r²SCAN+rVV10 run on AuPS2 (No. 8) finished: E_above_hull = 18 meV atom⁻¹, cohesive energy per atom = 3.53 eV atom⁻¹, density ρ = 5.60 g/cc, E_form (SOC) = -0.153 eV atom⁻¹
r2SCAN meta-GGA run on Ru2AsP3 (Pm) finished: E_above_hull = 14 meV atom⁻¹, cohesive energy per atom = 4.89 eV atom⁻¹, density ρ = 6.76 g/cc
r2SCAN meta-GGA run on K2Ag2GeS4 (Fddd) finished: E_above_hull = 0.0 meV atom⁻¹, cohesive energy per atom = 3.37 eV atom⁻¹, density ρ = 3.66 g/cc
r²SCAN+rVV10 run on Rb2TmYTe4 (No. 10) (remark: 4f levels left out) finished: E_above_hull = 0.0 meV atom⁻¹, density ρ = 5.37 g/cc
r2SCAN meta-GGA run on KLuO2 (R-3m) finished: E_above_hull = 0.0 meV atom⁻¹, cohesive energy per atom = 5.73 eV atom⁻¹, density ρ = 6.72 g/cc
r2SCAN meta-GGA run on ScAlO3 (No. 148) finished: E_above_hull = 70 meV atom⁻¹, cohesive energy per atom = 6.74 eV atom⁻¹, density ρ = 3.97 g/cc [measured: ScAlO3 (perovskite, Pnma): density = 4.28 g/cm³]
r²SCAN+U run on Sr2NiWO6 (No. 12) finished: E_above_hull = 0.0 meV atom⁻¹, density ρ = 6.94 g/cc [measured: Sr2NiWO6 (tetragonal double perovskite, I4/m): density = 6.97 g/cm³ (powder, nanostructure, 292 K, X-ray density, nanocrystalline, 49 nm crystallites, XRD Rietveld refinement)]
r²SCAN+rVV10 run on ordered Rb0.25Na0.5Li0.25Cl (No. 63) finished: E_above_hull = 13 meV atom⁻¹, cohesive energy per atom = 3.41 eV atom⁻¹, density ρ = 2.42 g/cc
r²SCAN+rVV10 run on C10H16O5 (No. 4) finished: E_above_hull = 178 meV atom⁻¹, cohesive energy per atom = 4.55 eV atom⁻¹, density ρ = 1.47 g/cc
r²SCAN+U run on Pb2Bi2NiTi3O12 (No. 1) finished: E_above_hull = 22 meV atom⁻¹, density ρ = 7.71 g/cc, E_form (SOC) = -2.151 eV atom⁻¹
r²SCAN+U run on CeCrZrO6 (No. 102) finished: E_above_hull = 199 meV atom⁻¹, density ρ = 5.58 g/cc
r²SCAN+U+rVV10 run on CsFeCl4 (No. 62) finished: E_above_hull = 9 meV atom⁻¹, density ρ = 2.90 g/cc [measured: density = 2.74 g/cm³ (BaSO4 type, single crystal)]
r²SCAN+rVV10 run on SrUBr6 (No. 15) finished: E_above_hull = 38 meV atom⁻¹, cohesive energy per atom = 3.98 eV atom⁻¹, density ρ = 4.43 g/cc, E_form (SOC) = -1.876 eV atom⁻¹
r²SCAN+rVV10 run on LuAg3Cl6 (No. 148) finished: E_above_hull = 18 meV atom⁻¹, cohesive energy per atom = 3.63 eV atom⁻¹, density ρ = 4.91 g/cc
r²SCAN+rVV10 run on Ba6AsP2Cl3 (No. 12) finished: E_above_hull = 0.0 meV atom⁻¹, cohesive energy per atom = 4.30 eV atom⁻¹, density ρ = 4.20 g/cc
r2SCAN meta-GGA run on ordered Sr0.5Ca0.5 (No. 123) finished: E_above_hull = 29 meV atom⁻¹, cohesive energy per atom = 1.92 eV atom⁻¹, density ρ = 2.14 g/cc